First-principles data

With Boltzmann equation in r2SCAN+U, with Mg's mass set to 137, we obtain for Ni$_{4}$MgO$_{8}$ [R$\bar{3}$m] (temperature: 300, mass of: Mg, mass: 137.0) a r2SCAN+U BTE mode-averaged phonon linewidth normalized by frequency at room temperature with mass substitution on one element of 0.75 %, a coherence fraction κ$_{C}$/κ$_{L}$ at room temperature (r2SCAN+U, BTE, one element's mass changed) of 1.92 %, a ratio of four-phonon to total scattering for heat-transporting modes at room temperature in an r2SCAN+U BTE calculation with the mass of one atomic species altered of 4.2 % and a mean free path above which phonons carry half of the heat at room temperature (Boltzmann transport equation, r²SCAN+U, altered mass for one element) of 32.9 nm.